Compound, Symmetry, Theory, Average Bader volume of Ti [Å3], Average Bader volume of V [Å3], Average Bader volume of Ga [Å3]
TiVGa₂, No. 123, r²SCAN, 11.1, 12.9, 17.7